CdInAsS [R3m], T/K = 300 | r2SCAN+rVV10 | frequency below which heat is carried in 100 nm grains (50%) 49 cm-1 | frequency below which heat is carried in 100 nm grains (90%) 106 cm-1
Ca2Mg2As2O [I4/mmm], T/K = 300 | DFT-r2SCAN | frequency below which heat is carried in 100 nm grains (50%) 106 cm-1 | frequency below which heat is carried in 100 nm grains (90%) 202 cm-1